{"compound": "AsSe2", "space_group": "C2/m, No. 12", "method": "DFT-LDA", "lowest zone-center optical phonon frequency (negative if imaginary) [cm^-1]": 49.76}
{"compound": "HfOSe", "space_group": "P2_13, No. 198", "system": "electrons in the conduction band", "method": "HSE06+SOC", "maximum PF/τ at 300 K with a Seebeck coefficient of at least 100 μV/K in magnitude [×10¹⁰ W/(m K² s)]": 16}
{"compound": "CuInGa4Se8(101)", "space_group": "P-42m, No. 111", "system": "Se-terminated, with Se and Ga beneath, from the bulk band edges", "method": "HSE06 hybrid DFT", "VBM depth below vacuum [eV]": 6.00}
{"compound": "barium hexafluorophosphate", "space_group": "P1, No. 1", "method": "r²SCAN+rVV10", "Ba 5p orbital occupancy per atom": 6.0, "DOS-weighted average of E − E_VBM over occupied Ba 5p states [eV]": -8.73, "P 3p orbital occupancy per atom": 0.8, "DOS-weighted average of E − E_VBM over occupied P 3p states [eV]": -5.23, "F 2p orbital occupancy per atom": 5.6, "DOS-weighted average of E − E_VBM over occupied F 2p states [eV]": -2.18}